DFT results

According to r²SCAN+U, La4CuZnRh2O12 in P-1 has a VBM offset between the two spin channels of 0.11 eV and an absolute difference between majority- and minority-spin CBM energies of 1.80 eV.

According to r²SCAN+U, Mn3Cr(PO4)6 in R3 has a VBM offset between the two spin channels of 0.04 eV and an absolute difference between majority- and minority-spin CBM energies of 1.10 eV.

At the r²SCAN+U level, Pu(SO4)2 in R3 shows a VBM offset between the two spin channels of 0.20 eV and an absolute difference between majority- and minority-spin CBM energies of 1.00 eV.

According to r²SCAN+U, PuZrF7 in P21 has a VBM offset between the two spin channels of 4.11 eV and an absolute difference between majority- and minority-spin CBM energies of 1.10 eV.